PBEsol predicts that W3AgO8 in C2/m, No. 12 has a volume of 26 Å^3/atom.
G0W0+BSE predicts that CsAgSnCl6 in P312, No. 149 has a binding energy E_b of the lowest-energy direct exciton of 1.540 eV and a real part of the complex refractive index at 589 nm with excitonic effects of 1.663.
r²SCAN+rVV10 predicts that C6H18O6P3RuS6 in C2/c, No. 15 has a nearest-neighbour bond length d(H–C) of 1.09 Å, a nearest-neighbour bond length d(C–O) of 1.44 Å, a nearest-neighbour bond length d(P–O) of 1.58 Å, a nearest-neighbour bond length d(P–S) of 1.99 Å and a nearest-neighbour bond length d(Ru–S) of 2.37 Å.
r²SCAN+rVV10 gives KCuThSe3 in Cmcm, No. 63 a conduction-band effective mass of 0.95 m0.
r2SCAN predicts that amorphous Sc0.6Ti0.4O1.7/silicon (remark: a learned potential made the glass; this method failed its lab check) has a density ρ of the insulating film of 3.516 g/cm3 and a high-frequency dielectric constant of the insulator of 4.293.
r2SCAN gives NaScS2 in R-3m, No. 166 (at 300 kelvin) a median velocity of phonons carrying heat along the best-conducting direction of 2.2 km/s and a κ-weighted median phonon lifetime for transport along the most conductive direction of 4.3 ps.
r2SCAN gives Ga2S3 in Imm2 (at 600 K) a median heat-carrier MFP of 38 nm, a median v_g (heat carriers) of 2.5 km/s and a median relaxation time of heat-carrying phonons of 14 ps.
HSE06 predicts that BeAg2SnS4(100) in I-4, No. 82 (11.3 Å thin film) has a computed energy band gap of 2.5 eV.
HSE06 predicts that a fluorine-on-oxygen substitution complexed with a zinc-on-tin substitution in rutile SnO2 has a total magnetic moment in charge state +1 of 2 Bohr magnetons, a total magnetic moment in charge state 0 of 1 Bohr magnetons and a total magnetic moment in charge state -1 of 0 Bohr magnetons.
r2SCAN predicts that MgZr2C in R3m, No. 160 has a volume of 19 Å^3/atom.
HSE06 predicts that ZrTi2GeO8 in I-4, No. 82 has a ρ of 5.394 g/cm3, a ⟨d_NN⟩ of 1.852 Å, a unit cell dimension a of 4.832 Å and a mean radius of the first coordination shell around the titanium site of 2.016 Å.
r2SCAN gives TaFeRuPt in Pmmm a Fe-site V_zz of 6.91 ×10²¹ V/m² and a η_Q(Fe) of 0.46.
r²SCAN+rVV10 gives Yb2ZnSe4 in Fd-3m a density of states at the Fermi level of 0.38 per eV per atom.
r²SCANh gives Mg16Sn16SbP31 in C2 a ΔH_f of -0.4 eV atom⁻¹.
r2SCAN gives HfVRu2 in Fm-3m a volume-normalized absorption cross section of a small nanosphere in water (400–700 nm) of 8.0 μm²/μm³ and a volume-normalized absorption cross section of a small nanosphere in water (700–1350 nm) of 3.4 μm²/μm³.
r²SCAN+U+rVV10 predicts that K2TlMnCl8 in P-1 has a ΔH_f of -1.5 eV atom⁻¹.
r²SCAN+rVV10 predicts that CsK2ZrCl8 in P2/m, No. 10 has an energy above the convex hull of 38 meV per atom, a cohesive energy of the solid of 3.73 eV atom⁻¹ and a ρ of 2.89 g/cm3.
r²SCAN+rVV10 with HSE06 band edges predicts that a film of R-3m RbErS2(10-14) on F-43m indium phosphide (110) (remark: 4f levels left out) has a valence-band edge of RbErS2 above that of InP of -0.909 eV and a conduction-band edge of RbErS2 above that of InP of 0.872 eV.
r2SCAN gives Ca2CuAlO5 in Ima2, No. 46 (at 300 kelvin) a lattice thermal conductivity of 4.3 W/m·K, a κ_L (isotopically pure) of 4.3 W/m·K, a lattice contribution to the thermal conductivity with 100 nm grains of 3.4 W/m·K, a phonon thermal diffusivity D_ph of 1.6 mm²/s, an isochoric heat capacity Cv of 2.75 MJ/(m³ K) and a specific-heat-weighted anharmonic phonon linewidth in percent of frequency of 2.6.
r²SCAN+rVV10 gives YHI2 in R3m, No. 160 an E_exfol of 14.9 meV/Å^2, an E_exf per atom of 51 meV per atom and a monolayer E_vac − E_VBM of 6.35 eV.
r²SCAN+rVV10 predicts that the R-3m SrNiF6(11-20)/R-3m sodium yttrium sulfide (0001) interface has a work of separation of 0.854 J/m^2, a minimum distance across the interface d_min of 2.18 Å and a dipole-induced potential shift at the interface of 3.91 eV.
HSE06 gives ordered SrMgAg2Al1.5In0.5 in Cm, No. 8 a ΔH_f of -0.2 eV atom⁻¹.
HSE06 + SOC predicts that electron transport in Sr2WO5 in Pnma, No. 62 has a thermopower S with 1e+18 carriers/cm³ at 300 K of -676 μV K⁻¹, a thermopower S with 1e+19 carriers/cm³ at 300 K of -477 μV K⁻¹, a thermopower S with 1e+20 carriers/cm³ at 300 K of -280 μV K⁻¹ and a thermopower S with 1e+21 carriers/cm³ at 300 K of -84 μV K⁻¹.
HSE06 + SOC predicts that the In0.5Al0.0625Ga0.4375As/GaAs0.3125Sb0.6875 heterojunction (substrate: InP(001)) has a conduction-band edge of GaAs0.3125Sb0.6875 above that of In0.5Al0.0625Ga0.4375As of 0.504 eV, a valence-band edge of In0.5Al0.0625Ga0.4375As above that of GaAs0.3125Sb0.6875 of -0.595 eV, a computed band gap E_g of In0.5Al0.0625Ga0.4375As of 0.742 eV and a computed band gap E_g of GaAs0.3125Sb0.6875 of 0.652 eV.